crystal & symmetry & theory & result \\
\hline
Rh4Pd3PtO8 & R-3m & DFT-r2SCAN & unit cell volume (hexagonal axes) 577.9 Å³; number of formula units Z 3; volume per atom 12.04 Å³ \\
Bi$_{2}$LiNa$_{5}$ & R-3m & r2SCAN+rVV10 & unit cell volume (hexagonal axes, 24 atoms) 628.8 Å³ \\